Simulation summary

According to r2SCAN+rVV10 and r2SCAN, Ba2AgSb [Fm-3m, #225] has a mean longitudinal polar phonon of 15 meV.

At the r2SCAN level, ordered Mg0.5Cd0.5S [Pna21, #33] shows a mean longitudinal polar phonon of 41 meV.

According to r2SCAN, CaAlAsO [P63mc] has a mean longitudinal polar phonon of 47 meV.

According to r2SCAN, Ba3ZnTa2O9 [P-3m1] has a mean longitudinal polar phonon of 68 meV.

At the r2SCAN level, sphalerite zinc monoselenide shows a mean longitudinal polar phonon of 31 meV.

At the r2SCAN level, CsMgH3 [R-3m, #166] shows a mean longitudinal polar phonon of 106 meV.

At the r2SCAN+rVV10 and r2SCAN level, ordered Mg0.25Cd0.25Zn0.5Te [I-42m, #121] shows a mean longitudinal polar phonon of 25 meV.